| compound | space group | theory | remark | result |
|---|---|---|---|---|
| Mn<sub>15</sub>O<sub>16</sub> | #25 | r2SCAN+U | - | magnetic moment 0.00 μB per formula unit |
| BiNbO<sub>3</sub> | #14 | r2SCAN+rVV10 | - | total magnetic moment 0.00 μB per formula unit |
| Lu<sub>2</sub>AgRuO<sub>6</sub> | #58 | r2SCAN meta-GGA | - | total magnetic moment per formula unit 0.00 μB |
| ScZrFe<sub>3</sub>Al | #186 | r2SCAN meta-GGA | - | magnetic moment per formula unit 0.00 μB |
| CsVSb | #129 | r2SCAN+rVV10 | - | net magnetisation per formula unit 0.00 μB |
| NaCuMg2F8 | Cmmm | r2SCAN meta-GGA | - | total magnetic moment per formula unit 0.00 μB |
| CrCu<sub>2</sub>Pd | #123 | HSE12 | another spin order may be lower | total magnetic moment per formula unit 4.61 μB |
| Mn<sub>4</sub>In<sub>4</sub>Se<sub>5</sub>S<sub>5</sub> | #8 | r2SCAN+rVV10 | - | net moment per formula unit 0.00 μB |
| Gd2VO4(AsO4) | I-4m2 | r2SCAN meta-GGA | - | total moment μ<sub>tot</sub> 0.00 μB per formula unit |
| KTl2Pa3S8 | R3m | r2SCAN+rVV10 | - | net moment per formula unit 2.00 μB |
| Co<sub>2</sub>OF<sub>3</sub> | #74 | r2SCAN+U | - | net magnetic moment 1.00 μB/formula unit |
| Ti4FeZn | P4/mmm | r2SCAN meta-GGA | - | net moment 0.00 μB/formula unit |
| Ru<sub>3</sub>Co<sub>2</sub>Ni | #156 | DFT-LDA | another spin order may be lower | total moment μ<sub>tot</sub> 3.42 μB per formula unit |
| β-tin-type InSb | - | r2SCAN+rVV10 | - | magnetic moment per formula unit 0.00 μB |
| NaMoIn2F6 | Fm-3m | mBJ | another spin order may be lower | total magnetic moment 3.0 μB per formula unit |
| Ni<sub>3</sub>AuGe<sub>6</sub> | #166 | DFT (PBE) | - | total magnetic moment 0.00 μB per formula unit |